Simulation summary

| Formula | Symmetry | Functional | States at Fermi level with spin-orbit coupling [per eV per atom] |
|---|---|---|---|
| BaIrAuBi2 | P2_1/m, no. 11 | r2SCAN+rVV10 | 0.48 |